{"formula": "BiSbSSe2", "sg": "C2/m", "xc": "r²SCAN+rVV10", "conventional cell volume (Z = 4) [Å³]": 543.5, "volume per atom [Å³]": 27.18}